First-principles data

r²SCAN+U run on Ag7NiF12 (space group #148) finished: isochoric heat capacity (50 K) = 168 J/(mol K), isochoric heat capacity (100 K) = 298 J/(mol K), isochoric heat capacity (200 K) = 418 J/(mol K), isochoric heat capacity (298 K) = 458 J/(mol K), isochoric heat capacity (600 K) = 488 J/(mol K), isochoric heat capacity (1000 K) = 494 J/(mol K)
r²SCAN run on NbO2 (niobium dioxide) (space group #5) finished: isochoric heat capacity (50 K) = 7.5 J/(mol K), isochoric heat capacity (100 K) = 22.5 J/(mol K), isochoric heat capacity (200 K) = 45.6 J/(mol K), isochoric heat capacity (298 K) = 57.3 J/(mol K), isochoric heat capacity (600 K) = 69.3 J/(mol K), isochoric heat capacity (1000 K) = 72.6 J/(mol K); vs expt.: NbO2 (I41/a): heat capacity = 13.74 cal/(mol K) (298 K)